Simulation summary

With HSE06 hybrid DFT, we obtain for Ga$_{2}$InBN$_{4}$ [#160] (remark: without LO-TO splitting) a highest Γ-point phonon frequency of 1158 cm⁻¹. Calculations on Ir$_{2}$VTiY [#119] with HSE06 hybrid DFT (remark: without LO-TO splitting) yield a highest Γ-point phonon frequency of 306 cm⁻¹. With PET-OMat-S (machine-learned potential), we obtain for SnZnRh$_{4}$Sc$_{2}$ [#166] (remark: without LO-TO splitting) a highest Γ-point phonon frequency of 244 cm⁻¹. With DFT (PBEsol), we obtain for Nb4Cu3 [P6/mmm] (remark: without LO-TO splitting) a highest Γ-point phonon frequency of 294 cm⁻¹. With r2SCAN meta-GGA, we obtain for Al$_{4}$SrS$_{7}$ [#31] (remark: without LO-TO splitting) a highest Γ-point phonon frequency of 552 cm⁻¹. Calculations on Sc$_{4}$C$_{2}$F [#166] with SevenNet-l3i5 (machine-learned potential) (remark: without LO-TO splitting) yield a highest Γ-point phonon frequency of 489 cm⁻¹. With r2SCAN+rVV10, we obtain for SnGa$_{2}$Te [#122] (remark: without LO-TO splitting) a highest Γ-point phonon frequency of 246 cm⁻¹. With r2SCAN meta-GGA, we obtain for LuH3 [P-3c1] (remark: has imaginary modes; without LO-TO splitting) a highest Γ-point phonon frequency of 1446 cm⁻¹.